Simulation summary

Formula & Symmetry & Functional & Remark & Result \\
\hline
fluorite-type CrH₂ & - & GGA-PBE & not the ground state & cell volume (12 atoms) 69.30 Å³ \\
NiCoSi₄ & P4/mmm & optB88-vdW & - & conventional cell volume (Z = 1) 80.03 Å³; volume per atom 13.34 Å³ \\